DFT results

Task: estimate the Stillinger-Weber (force field) result for zinc-blende ZnTe.
Answer: unit cell volume 227.1 Å³ and number of formula units Z 4

Q: What does r2SCAN+U give for trigonal Ba₁₀AgAuV₆O₂₄ (P3̄)?
A: The unit cell volume (42 atoms) is 765.2 Å³ and the volume per atom is 18.22 Å³.